Computed values

Q: What does r2SCAN give for TlICl4 (C2/c)?
A: The total magnetic moment per formula unit is 0.00 μ_B.

Q: What does r2SCAN give for Tl2Mn3BiO8 (R-3m)?
A: The total magnetic moment per formula unit is 0.00 μ_B.

Task: estimate the PBEsol result for VCrF6 (R-3).
Answer: total magnetic moment per formula unit 5.00 μ_B

Q: What does r2SCAN+U give for Ra2CoNbO6 (I4/mmm)?
A: The total magnetic moment per formula unit is 0.00 μ_B.

Q: What does r2SCAN0 give for Y8Sc7MoO24 (P-1, no. 2) (remark: the magnetic order is undecided)?
A: The total magnetic moment per formula unit is 0.00 μ_B.

Task: estimate the r2SCAN+U result for CuTa2O6 (Immm, no. 71).
Answer: total magnetic moment per formula unit 0.00 μ_B

Task: estimate the PBE result for Mn3Co6In2Sb (P-3m1, no. 164) (remark: another spin order may be lower).
Answer: total magnetic moment per formula unit 14.42 μ_B

Q: What does r2SCAN give for Sr2CoRh2 (P-3m1)?
A: The total magnetic moment per formula unit is 0.00 μ_B.

Task: estimate the PBE result for Cs2ZrSe3 (Cmcm, no. 63).
Answer: total magnetic moment per formula unit 0.00 μ_B

Q: What does TASK give for Y2Mo2O7 pyrochlore?
A: The total magnetic moment per formula unit is 4.00 μ_B.

Task: estimate the r2SCAN result for Sc6ZrIn5 (Immm).
Answer: total magnetic moment per formula unit 2.59 μ_B

Task: estimate the r2SCAN result for NpZrF8 (I4122, no. 98).
Answer: total magnetic moment per formula unit 3.0 μ_B

Task: estimate the r2SCAN+U result for SrMnSi2O6 (C2/c, no. 15).
Answer: total magnetic moment per formula unit 0.00 μ_B

Task: estimate the r2SCAN result for Sc2PtSi3 (P21/m, no. 11).
Answer: total magnetic moment per formula unit 0.00 μ_B

Q: What does r2SCAN+U give for Li4FeW3O12 (P2, no. 3)?
A: The total magnetic moment per formula unit is 4.0 μ_B.

Q: What does PBE give for Hf10MnSb5 (I422, no. 97) (remark: other calculations of this phase find no net moment)?
A: The total magnetic moment per formula unit is 1.55 μ_B.

Task: estimate the HSE06 result for KSbS2 (C2/c).
Answer: total magnetic moment per formula unit 0.00 μ_B

Task: estimate the r2SCAN+U result for BaLaAgFeO5 (P4/nmm).
Answer: total magnetic moment per formula unit 0.00 μ_B

Task: estimate the HSE06 result for VOF (P41212, no. 92).
Answer: total magnetic moment per formula unit 2.00 μ_B

Task: estimate the r2SCAN result for Y12Ni4Cu3 (Immm).
Answer: total magnetic moment per formula unit 0.00 μ_B

Q: What does r2SCAN give for YCuPb (P63mc, no. 186)?
A: The total magnetic moment per formula unit is 0.00 μ_B.

Q: What does r2SCAN give for NaGdIrH6 (F-43m, no. 216) (remark: the magnetic order is undecided)?
A: The total magnetic moment per formula unit is 0.00 μ_B.

Task: estimate the r2SCAN result for WCo5Ga4 (P4/mmm).
Answer: total magnetic moment per formula unit 0.06 μ_B

Q: What does r2SCAN+rVV10 give for Ga4GeSb2Te (I-42m, no. 121)?
A: The total magnetic moment per formula unit is 0.00 μ_B.